Computed values

[PET-OMAD-S (machine-learned potential)] hexagonal Ti5Si3, substitutional silver impurity at the silicon site (AgSi), 1 in 12: energy of substitution = 2.99 eV
[DFT-r2SCAN] Sc2HfFe9 (R-3m): absolute local spin moment on Sc including SOC = 0.64 μB, absolute local spin moment on Hf including SOC = 0.57 μB, total spin magnetic moment with spin-orbit coupling = 18.52 μB per formula unit
[DFT (LDA)] YLuTa2O8 (C2) (remark: doubtful: it includes the strain energy of another functional's geometry): heat of formation = -3.62 eV atom⁻¹
[r2SCAN+U] La2MnSnO6 (R-3): heat of formation = -2.92 eV atom⁻¹
[r2SCAN shifted to the HSE06 gap] Zr2FePtBi2 (I-42d): calculated excess of the optical onset over the energy gap = 0.28 eV, E_onset (direct absorption, α = 10/μm) = 1.95 eV, direct contribution to the absorption coefficient at 589 nm = 45 per μm, maximum theoretical PV efficiency for a 0.5-micrometer-thick absorber (direct absorption only) = 25.4 %
[DFT-r2SCAN] beta-SbO2 (C2/c), (11-1) surface, ending in O (out of SbO) over Sb (out of SbO) and O, from the bulk band edges: conduction band minimum below the vacuum level = 3.64 eV
[r2SCAN+rVV10] Ba2ScBi2 (Ibam): absolute local spin moment on Sc including SOC = 0.51 μB
[DFT-HSE06] Yb2CoFeO6 (C2/m): calculated minimum vertical gap between the valence and conduction bands = 3.39 eV